Crystal	Space group	Case	Theory	Result
CuPdP₂O₇	C2/c	neutral missing O atom (v_O), 8f position, fractional coordinates 0.12, 0.16, 0.4, oxygen-rich environment	r²SCAN	defect formation energy without geometry optimisation 4.60 eV; variation of the total magnetic moment 0.0 μB
GaAl3As4	P-43m	neutral Ga vacancy, Ga-rich	r²SCAN	defect formation energy without geometry optimisation 4.34 eV
Cs₂SiP₂	Ibam	neutral missing P atom (v_P), μ_P at the P-rich limit	r2SCAN+rVV10	defect formation energy without geometry optimisation 2.98 eV; variation of the total magnetic moment 1 μB
Mg3MnTe4	P-4m2	neutral Mn vacancy, Mn-rich	r2SCAN+rVV10	defect formation energy without geometry optimisation 3.24 eV; variation of the total magnetic moment 3 μB
ZrRh₃B	Pm3̄m	neutral missing Rh atom (v_Rh), μ_Rh at the Rh-rich limit	r²SCAN	defect formation energy without geometry optimisation 2.63 eV; variation of the total magnetic moment 0.0 μB
Au₃F₈	P2₁/c	neutral missing F atom (v_F), Wyckoff position 4e at (0.18, 0.6, 0.36), F-rich limit	r2SCAN+rVV10	defect formation energy without geometry optimisation 3.54 eV; variation of the total magnetic moment -1 μB
tungsten(VI) oxide (WO₃)	P4̄2₁m	neutral missing O atom (v_O), Wyckoff position 4e at (0.24, 0.74, 0.51), O-rich limit	r²SCAN	defect formation energy without geometry optimisation 6.10 eV; variation of the total magnetic moment 0.0 μB
Nb₄N₅	I4/m	neutral missing N atom (v_N), Wyckoff site 8h, x = 0.19, y = 0.59, z = 0, nitrogen-rich growth	r²SCAN	defect formation energy without geometry optimisation 2.76 eV; variation of the total magnetic moment 0.0 μB
PtAu	P3̄m1	neutral missing Au atom (v_Au), μ_Au at the Au-rich limit	r²SCAN	defect formation energy without geometry optimisation 0.69 eV; variation of the total magnetic moment 0.0 μB
RhSn₄	P3₁21	neutral missing Sn atom (v_Sn), Sn-rich growth conditions, Wyckoff site 3b, x = 0.08, y = 0, z = 5/6	r²SCAN	defect formation energy without geometry optimisation 0.94 eV; variation of the total magnetic moment 0.0 μB
LaAlO3	I4/mcm	neutral Al vacancy, Al-rich	r²SCAN	defect formation energy without geometry optimisation 14.32 eV; variation of the total magnetic moment 1 μB
Ru₃Sn₇	Im3̄m	neutral missing Ru atom (v_Ru), μ_Ru at the Ru-rich limit	r²SCAN	defect formation energy without geometry optimisation 1.41 eV; variation of the total magnetic moment 0.0 μB
W₂SeS₃	Pm	neutral missing W atom (v_W), Wyck. 1b, frac. coords. 0.49 0.5 1.0, W-rich environment	r2SCAN+rVV10	defect formation energy without geometry optimisation 6.65 eV; variation of the total magnetic moment 0.0 μB
half-Heusler niobium iron antimonide	-	neutral missing Sb atom (v_Sb), μ_Sb at the Sb-rich limit	r²SCAN	defect formation energy without geometry optimisation 6.37 eV
rutile MoO2	P42/mnm	neutral O vacancy, O-rich	r2SCAN+U	defect formation energy without geometry optimisation 5.11 eV; variation of the total magnetic moment 2 μB
Co₂GaAl	P4/mmm	neutral missing Co atom (v_Co), μ_Co at the Co-rich limit	r²SCAN	defect formation energy without geometry optimisation 0.91 eV; variation of the total magnetic moment 2 μB
neodymium oxyselenide (Nd₂O₂Se)	P3̄m1	neutral missing Nd atom (v_Nd), μ_Nd at the Nd-rich limit	r²SCAN	defect formation energy without geometry optimisation 12.78 eV; ΔM_tot (excluding 4f moments) 1 μB
Mg₄TeSe₃	R3m	neutral missing Te atom (v_Te), μ_Te at the Te-rich limit	r2SCAN+rVV10	defect formation energy without geometry optimisation 4.21 eV; variation of the total magnetic moment 0.0 μB
Ti₂AlN	R3m	neutral missing Al atom (v_Al), μ_Al at the Al-rich limit	r²SCAN	defect formation energy without geometry optimisation 3.27 eV
layered perovskite BaLa₂In₂O₇	-	neutral missing In atom (v_In), μ_In at the In-rich limit	r²SCAN	defect formation energy without geometry optimisation 9.73 eV; variation of the total magnetic moment 1 μB
mcbirneyite (copper(II) orthovanadate)	-	neutral missing vanadium atom (Va_V), μ_V at the V-rich limit	r²SCAN	defect formation energy without geometry optimisation 15.12 eV; variation of the total magnetic moment 1 μB
TaRu₃	P6̄m2	neutral missing Ru atom (v_Ru), Wyck. 1b, frac. coords. 0 0 0.5, Ru-rich environment	r²SCAN	defect formation energy without geometry optimisation 3.06 eV; variation of the total magnetic moment 0.0 μB
pyroxene-type BiGaO₃	-	neutral missing O atom (v_O), 8f position, fractional coordinates 0.1, 0.23, 0.95, oxygen-rich environment	r²SCAN	defect formation energy without geometry optimisation 4.49 eV; variation of the total magnetic moment 0.0 μB
Hf₅CuPb₃	P6₃/mcm	neutral missing Hf atom (v_Hf), Wyckoff position 4d (1/3, 2/3, 0), Hf-rich conditions	r²SCAN	defect formation energy without geometry optimisation 1.37 eV
LaCuSn	P6₃/mmc	neutral missing La atom (v_La), μ_La at the La-rich limit	r²SCAN	defect formation energy without geometry optimisation 4.17 eV; variation of the total magnetic moment 0.0 μB
Sm₃DyHo₄	Pmn2₁	neutral missing Ho atom (v_Ho), Wyck. 4b, frac. coords. 0.25 0.62 0.34, Ho-rich environment	r²SCAN	defect formation energy without geometry optimisation 2.13 eV; ΔM_tot (excluding 4f moments) -2.6 μB
Mo₁₅Se₁₉	P6₃/m	neutral missing Se atom (v_Se), Wyckoff position 4e at (0, 0, 0.16), Se-rich limit	r²SCAN	defect formation energy without geometry optimisation 2.71 eV; variation of the total magnetic moment 0.0 μB
yttrium pyrosilicate (Y₂Si₂O₇)	P2₁/m	neutral missing O atom (v_O), Wyckoff position 2e at (0.99, 0.25, 0.34), O-rich limit	r²SCAN	defect formation energy without geometry optimisation 6.75 eV; variation of the total magnetic moment 0.0 μB
Mg₄P₆N₁₂S	I4̄3m	neutral missing P atom (v_P), μ_P at the P-rich limit	r²SCAN	defect formation energy without geometry optimisation 13.66 eV; variation of the total magnetic moment 1 μB
BaCu₂Sb₂	I4/mmm	neutral missing Sb atom (v_Sb), Wyckoff 4d, x = 0, y = 0.5, z = 0.25, antimony-rich growth conditions	r²SCAN	defect formation energy without geometry optimisation 1.19 eV; variation of the total magnetic moment 0.0 μB
Sr₂InTaO₆	C2/m	neutral missing Ta atom (v_Ta), μ_Ta at the Ta-rich limit	r²SCAN	defect formation energy without geometry optimisation 19.89 eV; variation of the total magnetic moment 1 μB
Y₄MnOSe₆	P6₃mc	neutral missing O atom (v_O), μ_O at the O-rich limit	r²SCAN	defect formation energy without geometry optimisation 6.94 eV; variation of the total magnetic moment 0.0 μB